{"formula": "monoclinic TaYN2O", "sg": "C2/m", "xc": "PBEsol", "energy relative to the Fmmm structure [meV/atom]": -16.09, "hole mass (harmonic mean over directions) [m_e]": 0.341}